Calculated properties

PBE predicts that cubic Ti$_{3}$Fe$_{2}$Ge (space group Fd$\bar{3}$m, no. 227) has a magnetic moment of 0.00 μB/formula unit.
PBE predicts that CsCrI3 (space group C2/c) has a total magnetic moment per formula unit of 0.00 Bohr magnetons.
RPBE predicts that hexagonal YCo$_{5}$ (space group P6/mmm, no. 191) has a magnetic moment per formula unit of 7.07 μB.
r2SCAN+rVV10 predicts that C10H11MnO3 (space group P21/m) has a magnetic moment of 0.00 μB/formula unit.
PBE gives normal spinel magnesium aluminum oxide a magnetic moment per formula unit of 0.00 μB.
r²SCAN predicts that CsAg2As (space group I41/amd) has a magnetic moment of 0.00 μB per formula unit.
HSE06 gives monoclinic Bi$_{2}$Te$_{4}$O$_{11}$ (space group C2/c, no. 15) a net moment of 0.00 μB/formula unit.
r²SCAN gives V2NiRh5 (space group I4/mmm) a magnetic moment of 0.7 μB per formula unit.
PBEsol+SOC gives monoclinic TaNbCo$_{10}$ (space group C2/m, no. 12) (remark: another spin order may be lower) a magnetic moment per formula unit of 10.04 μB.
r2SCAN+rVV10 predicts that tetragonal Ru$_{5}$Co$_{4}$Ni (space group P4/mmm, no. 123) (remark: another spin order may be lower) has a total magnetic moment per formula unit of 12.77 Bohr magnetons.
rev-vdW-DF2 gives monoclinic BiSbC$_{3}$H$_{6}$Te$_{2}$Cl$_{2}$ (space group Pm, no. 6) a total spin moment per formula unit of 0.00 μB.
r²SCAN predicts that In1 Mn1 Na2 Se4 (space group #10) has a magnetic moment per formula unit of 4.0 μB.
PBEsol+SOC predicts that tetragonal Co$_{6}$PtPd (space group P4/mmm, no. 123) has a magnetic moment per formula unit of 10.99 μB.
r²SCAN gives hexagonal AgTiO(BO$_{3}$) (space group P6$_{3}$, no. 173) a magnetic moment of 0.00 μB per formula unit.
r²SCAN gives Mn6In2C3 (space group P42/m) a magnetic moment per formula unit of 15.77 μB.
r²SCAN predicts that Ag2 O5 Ru1 Sc1 (space group #2) has a magnetic moment per formula unit of 0.00 μB.